MACE-MPA-0 (machine-learned potential) run on CaCdSn (P6₃mc) (remark: without LO-TO splitting) finished: highest-frequency Γ mode without LO–TO splitting = 176 cm-1
HISS run on L10 NiFe (remark: doubtful: the cell isn't fully relaxed; without LO-TO splitting) finished: highest-frequency Γ mode without LO–TO splitting = 256 cm-1